Calculated properties

rhombohedral LaAlO3 was studied in M06-SX, where its computed E_gap equals 5.75 eV. In experiments on LaAlO3 (R-3c), the band gap is 5.6 eV (perovskite). Within r²SCAN+rVV10 with HSE06 band edges, I4/mcm Fe2B(001) on R-3c RhF3(01-12) (remark: this method failed a lab check: a barrier's change between two metals on one substrate) is found to have a Schottky barrier Φn of 1.49 eV and a Schottky barrier Φp of 1.71 eV.